DFT results

Ti3Ta3Al2C4 [P3m1] / DFT (PBEsol) / volume of the unit cell (Z = 1) 153.3 Å³
Ca2Pt2Cd [Immm] / r2SCAN+rVV10 / volume of the unit cell 219.3 Å³ / number of formula units Z 2
NaSmS2 [R-3m] / DFT-LDA / volume of the unit cell (hexagonal axes) 264.5 Å³ / number of atoms in the cell 12
FePt6Ag [P4/mmm] / DFT (PBEsol) / volume of the unit cell (8 atoms) 118.3 Å³ / volume per atom 14.78 Å³
Ta3Mo3Ge2Si [P-62m] / HSE06 hybrid DFT / volume of the unit cell 139.4 Å³ / number of formula units Z 1
TaHfSi2P2 [P4mm] / DFT (PBEsol) / volume of the unit cell 92.91 Å³ / number of formula units Z 1
disodium oxide [Fm-3m] / optB86b-vdW / volume of the unit cell 170.2 Å³ / number of atoms in the cell 12 / volume per atom 14.18 Å³
Sr4Sn3Ge [Pmm2] / r2SCAN meta-GGA / volume of the unit cell (8 atoms) 267.4 Å³ / volume per atom 33.43 Å³